Simulation summary

| formula | space group | method | band gap narrowing due to parallel spin alignment (HSE06) [eV] | HSE06 electronic gap with all magnetic moments aligned parallel [eV] |
|---|---|---|---|---|
| K₂NaCrF₆ | P4/mmm, #123 | HSE06 hybrid DFT | 0.66 | 2.77 |
| CsFeF5 | Immm | HSE06 hybrid DFT | 0.69 | 2.56 |
| FeF₄ | Fdd2, #43 | HSE06 hybrid DFT | -0.16 | 3.52 |
| Cs2MgCrF6 | P4/mmm | HSE06 hybrid DFT | 0.88 | 3.17 |
| MnAl₂Te₄ | I4̄, #82 | HSE06 hybrid DFT | 0.42 | 2.12 |
| BiMnSe₂Br | R3̄m, #166 | HSE06 hybrid DFT | 0.01 | 1.48 |
| LiFeF₄ | Cmmm, #65 | HSE06 hybrid DFT | 0.56 | 4.21 |